First-principles data

crystal; symmetry; functional; reflectance (450 nm) [%]; reflectance (550 nm) [%]; reflectance (633 nm) [%]; reflectance (650 nm) [%]
tetragonal Ca-Pt-Zn compound Ca2PtZn; P4/mmm, #123; r2SCAN; 51; 70; 68; 68